Within r²SCAN+rVV10, LiAgAl2Te4 (space group No. 82) is found to have a bulk modulus of 39.7 GPa.